DFT results

| crystal | space group | system | functional | remark | work function [eV] |
|---|---|---|---|---|---|
| RuIr2 | Immm | (010) surface | r2SCAN | - | 4.83 |
| Tm$_{3}$Ru | Pnma | (011) surface plane | r2SCAN | - | 2.81 |
| Au3In2Bi2 | C2/m | (001) surface, 17.2 Å film | PBEsol | - | 3.94 |
| ReOF$_{2}$ | C2/m | 2D form, 1-layer slab | rVV10 | doubtful | 7.20 |
| CsUZrTe$_{5}$ | Pmma | (011) surface plane, Te-terminated, with U beneath | r2SCAN+rVV10 | - | 4.35 |
| HfPt$_{3}$ | Pmmn | (100) surface plane | r2SCAN | - | 5.01 |
| MgBeSi | F-43m | (210) surface | r2SCAN | - | 4.06 |
| Tl5Hg2Te5 | C2/m | (111) surface | r2SCAN+rVV10 | - | 4.52 |